DFT results

Formula; Symmetry; Theory; Result
ScMn₆AlGe₅; P-6m2, no. 187; r2SCAN; "Vzz(Sc) -0.36 ×10²¹ V/m²; asymmetry parameter of the electric field gradient at Sc 0.13; Sc quadrupolar coupling magnitude 1.93 MHz; highest nuclear quadrupole resonance frequency of scandium 0.413 MHz; Vzz(Mn) -5.51 ×10²¹ V/m²; asymmetry parameter of the electric field gradient at Mn 0.48"
La₃GaSn₂; Pnma, no. 62; r2SCAN; "Vzz(Ga) -6.07 ×10²¹ V/m²; asymmetry parameter of the electric field gradient at Ga 0.18; Ga quadrupolar coupling magnitude 25.1 MHz; highest nuclear quadrupole resonance frequency of gallium 12.6 MHz"
Rb₂PuBr₄Cl₂; C2/m, no. 12; r²SCAN+U; "Vzz(Rb) -1.28 ×10²¹ V/m²; asymmetry parameter of the electric field gradient at Rb 0.07; Rb quadrupolar coupling magnitude 4.12 MHz; highest nuclear quadrupole resonance frequency of rubidium 2.06 MHz; Vzz(Br) 11.0 ×10²¹ V/m²; asymmetry parameter of the electric field gradient at Br 0.20"
CuGaI₃Cl; P1, no. 1; r²SCAN+rVV10; "Vzz(Cu) -0.73 ×10²¹ V/m²; asymmetry parameter of the electric field gradient at Cu 0.43; Cu quadrupolar coupling magnitude 3.88 MHz; highest nuclear quadrupole resonance frequency of copper 2.00 MHz; Vzz(Ga) -0.38 ×10²¹ V/m²; asymmetry parameter of the electric field gradient at Ga 0.80"
La₆CoPtAu₂; P2₁/c, no. 14; r2SCAN; "Vzz(Co) -9.49 ×10²¹ V/m²; asymmetry parameter of the electric field gradient at Co 0.31; Co quadrupolar coupling magnitude 96.3 MHz; highest nuclear quadrupole resonance frequency of cobalt 20.4 MHz"
RaNiH₆; R-3m, no. 166; r2SCAN; "Vzz(H) 1.20 ×10²¹ V/m²; asymmetry parameter of the electric field gradient at H 0.15; H quadrupolar coupling magnitude 0.083 MHz; highest nuclear quadrupole resonance frequency of hydrogen 0.066 MHz"
YHfRh; C2/m; r2SCAN; "Vzz(Rh) -12.4 ×10²¹ V/m²; asymmetry parameter of the electric field gradient at Rh 0.40"
KGdCdTe₃; Cmcm, no. 63; r²SCAN+rVV10; "Vzz(K) 0.30 ×10²¹ V/m²; asymmetry parameter of the electric field gradient at K 0.88; K quadrupolar coupling magnitude 0.443 MHz; highest nuclear quadrupole resonance frequency of potassium 0.248 MHz; Vzz(Gd) 8.32 ×10²¹ V/m²; asymmetry parameter of the electric field gradient at Gd 0.08"
Y6IO12; R-3; r2SCAN; "Vzz(Y) -12.1 ×10²¹ V/m²; asymmetry parameter of the electric field gradient at Y 0.31; Vzz(I) -2.30 ×10²¹ V/m²; asymmetry parameter of the electric field gradient at I 0.00; I quadrupolar coupling magnitude 38.3 MHz; highest nuclear quadrupole resonance frequency of iodine 11.5 MHz"
Hf₆NiBi₂; P-62m, no. 189; r2SCAN; "Vzz(Ni) 4.09 ×10²¹ V/m²; asymmetry parameter of the electric field gradient at Ni 0.00; Ni quadrupolar coupling magnitude 16.0 MHz; highest nuclear quadrupole resonance frequency of nickel 8.02 MHz; Vzz(Bi) -1.86 ×10²¹ V/m²; asymmetry parameter of the electric field gradient at Bi 0.00"
C₉H₁₀N₄O; P-1, no. 2; r²SCAN+rVV10; "Vzz(O) 17.0 ×10²¹ V/m²; asymmetry parameter of the electric field gradient at O 0.75; O quadrupolar coupling magnitude 10.5 MHz; highest nuclear quadrupole resonance frequency of oxygen 2.90 MHz"
Y₃Ni₂PdAl₃; P-62m, no. 189; r2SCAN; "Vzz(Pd) 2.15 ×10²¹ V/m²; asymmetry parameter of the electric field gradient at Pd 0.00; Pd quadrupolar coupling magnitude 34.2 MHz; highest nuclear quadrupole resonance frequency of palladium 10.3 MHz; Vzz(Al) -0.10 ×10²¹ V/m²; asymmetry parameter of the electric field gradient at Al 0.22"
YPd₂Au₆; C2/m, no. 12; r2SCAN; "Vzz(Y) 0.97 ×10²¹ V/m²; asymmetry parameter of the electric field gradient at Y 0.73; Vzz(Pd) -4.17 ×10²¹ V/m²; asymmetry parameter of the electric field gradient at Pd 0.36; Pd quadrupolar coupling magnitude 66.5 MHz; highest nuclear quadrupole resonance frequency of palladium 19.5 MHz"
La₃RuCu; P-1, no. 2; r2SCAN; "Vzz(Ru) -13.2 ×10²¹ V/m²; asymmetry parameter of the electric field gradient at Ru 0.92; Ru quadrupolar coupling magnitude 147 MHz; highest nuclear quadrupole resonance frequency of ruthenium 39.4 MHz; Vzz(Cu) -3.70 ×10²¹ V/m²; asymmetry parameter of the electric field gradient at Cu 0.86"
La₅GeBi₂; Pnma, no. 62; r²SCAN+rVV10; "Vzz(Ge) 4.21 ×10²¹ V/m²; asymmetry parameter of the electric field gradient at Ge 0.21; Ge quadrupolar coupling magnitude 20.0 MHz; highest nuclear quadrupole resonance frequency of germanium 3.32 MHz; Vzz(Bi) -10.1 ×10²¹ V/m²; asymmetry parameter of the electric field gradient at Bi 0.61"
AgAu4Zn2Si; R-3m; r2SCAN; "Vzz(Si) -1.57 ×10²¹ V/m²; asymmetry parameter of the electric field gradient at Si 0.00"